{"formula": "Ag₄Mg₆Sr", "sg": "P-6m2, No. 187", "xc": "DFT-r2SCAN", "interband ε2 (3 eV)": 4.9, "interband ε2 (5 eV)": 2.3}
{"formula": "LiO", "sg": "C2/m, No. 12", "xc": "DFT-r2SCAN", "static dielectric constant": 6.5}
{"formula": "Hf₃AlN(021)/MgO(100) interface", "xc": "r²SCAN+rVV10", "remark": "this method failed a lab check: work of separation", "work of separation [J/m²]": 1.20}
{"formula": "Cu₅TaTi₄", "sg": "P4/mmm, No. 123", "xc": "DFT-r2SCAN", "density [g/cm³]": 8.057, "mean distance to the nearest neighbour [Å]": 2.704, "lattice constant a [Å]": 2.732, "lattice constant c [Å]": 19.05, "mean distance from the Cu site to its 12 nearest neighbours [Å]": 2.720}